## amorphous 49.5ZnO–28.9SnO2–18.6SiO2–3.1In2O3 (mol%)
r2SCAN with HSE06's shift results
remark: a learned potential made the glass
index of refraction at 633 nm: 1.931

## amorphous 46Ga2O3–54ZnO (mol%)
r2SCAN with HSE06's shift results
remark: a learned potential made the glass
index of refraction at 633 nm: 1.914

## amorphous Si61N23C11O5 (2.734 g/cc)
r2SCAN with HSE06's shift results
remark: a learned potential made the glass; this method failed a lab check: refractive index
index of refraction at 633 nm: 2.875

## amorphous 56.2In2O3–43.8MgO (mol%)
r2SCAN with HSE06's shift results
remark: a learned potential made the glass
index of refraction at 633 nm: 2.050

## amorphous 23.5In2O3–37ZnO–28.4SnO2–11.1HfO2 (mol%)
r2SCAN with HSE06's shift results
remark: a learned potential made the glass
index of refraction at 633 nm: 2.089

## amorphous Si58H42 (1.839 g/cc)
r2SCAN with HSE06's shift results
remark: a learned potential made the glass; this method failed a lab check: refractive index
index of refraction at 633 nm: 3.043

## amorphous 64SnO2–16.3Ga2O3–19.8ZnO (mol%)
r2SCAN with HSE06's shift results
remark: a learned potential made the glass
index of refraction at 633 nm: 2.024

## amorphous 37.9In2O3–40HfO2–22.1SnO2 (mol%)
r2SCAN with HSE06's shift results
remark: a learned potential made the glass
index of refraction at 633 nm: 2.070